Computed values

| Formula | Space group | Theory | Result |
|---|---|---|---|
| CuPtLaGe2 | I-4m2 | r2SCAN | plasma frequency ω_p 5.20 eV; r.m.s. Fermi speed 7.36 ×10⁵ m/s; bulk resistivity × electron mean free path 13.8 ×10⁻¹⁶ Ω m²; minimum plasma energy ħω_p 4.61 eV; ω_p,max 6.21 eV; ρ × λ (best axis) 10.1 ×10⁻¹⁶ Ω m² |
| CuSr2O2Br2 | I4/mmm | r2SCAN+rVV10 | band gap pressure coefficient 9.1 meV/GPa; computed band gap volume deformation potential -0.28 eV; computed change in the smallest direct energy gap per unit volumetric strain 0.60 eV; volume dependence of the magnetic moment, ∂ln m/∂ln V 0.02; incompressibility K 30.4 GPa |